Computed values

When monoclinic CuNbO₃ in P2₁/c is calculated with HSE06 hybrid DFT, the absorption edge at α = 10 μm⁻¹ is 2.299 eV, the reflectivity R(λ = 589 nm) is 28.98 %, the index of refraction at 589 nm is 3.329, the k at 589 nm is 0.095, the index of refraction at 193 nm is 2.595 and the k at 193 nm is 1.145. When tetragonal La₂Pt₃AgZn₄ in P4̄m2 is calculated with r2SCAN meta-GGA, the ρλ figure of merit along the worst transport axis is 24.7 ×10⁻¹⁶ Ω m².